First-principles data

crystal, symmetry, system, functional, remark, magnetic moment [Bohr magnetons per atom]
C15 HfCo2, Fd-3m, -, PBE0, in its own antiferromagnetic order, 0.00
FeCo3Pd, "P-1, triclinic", +1% strain applied along the [010] axis, DFT-PBEsol, -, 1.59
Rb2Cu3NiF12, C2, -, r²SCAN+U, -, 0.00
Mn2Rh6B, "Fm-3m, cubic", -, DFT-r2SCAN, -, 0.00
SrIr2, Fd-3m, -, DFT-r2SCAN, -, 0.16
CaCoAgSi2, "I-4m2, tetragonal", -, DFT (LDA), -, 0.10
C14H10Cl4FeO2S7, P-1, at 4 GPa, HISS, -, 0.13
FePt3Ga, C2/c, "(010) surface, 21.7 Å film", TM, -, 0.74
RbAg2AsS4, "I-42m, tetragonal", -, DFT-HSE06, -, 0.00
Na3CeV2Se6, C2/m, -, DFT-r2SCAN, -, 0.42
Ta4V2FeRu, P4/mmm, -, DFT-PBEsol, -, 0.03
CoOs(NH3)6(SCN)6, "P-1, triclinic", -, r²SCAN+rVV10, -, 0.02
RhRuO4, "I41md, tetragonal", -, DFT-r2SCAN, -, 0.00
Li5InS4, P21/m, -, r²SCANh, -, 0.00
Fe2Sb3, R-3c, -, DFT-PBEsol, -, 0.18
AlWO4, "P-1, triclinic", -, DFT-r2SCAN, -, 0.00